According to HSE06 hybrid DFT, NaAgGa2S4 [I-4] has a lowest optical phonon at the zone centre (negative if imaginary) of 56.08 cm⁻¹.

At the HSE06 hybrid DFT level, B1 Cl2 K1 O3 Zn2 [R32] (+1.5% biaxial strain in the (0001) plane, other dimensions held) shows a lowest optical phonon at the zone centre (negative if imaginary) of 48.58 cm⁻¹.

According to DFT (PBEsol), GaAl3P2Sb2 [R3m] (+3.6% shear strain between [11-20] and [1-100]) (remark: doubtful: differences from other cells or methods may come from unequal k-meshes, smearings or other settings) has a lowest optical phonon at the zone centre (negative if imaginary) of 39.98 cm⁻¹.

At the SevenNet-l3i5 (machine-learned potential) level, As3 Ga3 In1 Sb1 [Amm2] (at 1 GPa) shows a lowest optical phonon at the zone centre (negative if imaginary) of 51.35 cm⁻¹.

At the DFT (PBEsol) level, Be2 Cd2 Hg1 S6 Zn1 [Cm] (+2.25% shear strain between [100] and [010]) shows a lowest optical phonon at the zone centre (negative if imaginary) of 27.26 cm⁻¹.

At the PET-MAD-S 1.6 (machine-learned potential) level, Cl5 Rb1 Zn2 [C2] shows a lowest optical phonon at the zone centre (negative if imaginary) of 26.08 cm⁻¹.

At the PET-OMat-S (machine-learned potential) level, Al2 Pt5 Sc1 [I4/mmm] shows a lowest optical phonon at the zone centre (negative if imaginary) of 74.07 cm⁻¹.

At the r2SCAN meta-GGA level, LiNbRuSi [F-43m] shows a lowest optical phonon at the zone centre (negative if imaginary) of 231.1 cm⁻¹.

According to r2SCAN+rVV10, Se4 Sn1 Zr1 [C2/m] (remark: doubtful) has a lowest optical phonon at the zone centre (negative if imaginary) of 34.56 cm⁻¹.

At the r2SCAN meta-GGA level, Al1 In4 N1 Sb4 [R3m] shows a lowest optical phonon at the zone centre (negative if imaginary) of 21.61 cm⁻¹.

At the DFT (PBEsol) level, C1 K1 [Immm] shows a lowest optical phonon at the zone centre (negative if imaginary) of 113.6 cm⁻¹.

At the r2SCAN meta-GGA level, orthorhombic platinum silicide [Pnma] (+3% biaxial strain in the (100) plane) shows a lowest optical phonon at the zone centre (negative if imaginary) of -39.61 cm⁻¹.

At the rVV10 level, ordered Zr₀.₅Ti₀.₅Te₂ [C2/m] (+2.4% uniaxial strain along [100], other dimensions held) shows a lowest optical phonon at the zone centre (negative if imaginary) of 38.38 cm⁻¹.

At the r2SCAN meta-GGA level, C5 Si2 Ta2 Zr1 [P3m1] (on the lattice of Ta2TiSi2C5) shows a lowest optical phonon at the zone centre (negative if imaginary) of 26.10 cm⁻¹.

At the r2SCAN meta-GGA level, N1 Zn2 [Pnnm] shows a lowest optical phonon at the zone centre (negative if imaginary) of 76.74 cm⁻¹.

At the vdW-DF2 level, Ca1 Co1 Ir1 Si2 [I-4m2] shows a lowest optical phonon at the zone centre (negative if imaginary) of 151.5 cm⁻¹.